{"formula": "AuAg₂CuLi₈Sb₄", "sg": "I4̄2m, no. 121", "case": "gap: HSE06, wavelength: 365, period: 100, width: 30, height: 150", "xc": "r2SCAN with the gap of HSE06, with independent particles", "film refractive index at 365 nm": 3.98, "extinction coefficient k of the film at 365 nm": 2.31}
{"formula": "copper(II) metavanadate", "sg": "P1̄, no. 2", "case": "gap: own, wavelength: 365, period: 100, width: 30, height: 150", "xc": "r2SCAN+U, with independent particles", "film refractive index at 365 nm": 2.88, "extinction coefficient k of the film at 365 nm": 0.73}